First-principles data

the Ti-W-Al compound Ti2WAl5 [P4/mmm] was studied in DFT (PBEsol) (remark: doubtful), where its electron-phonon coupling constant λ equals 0.424.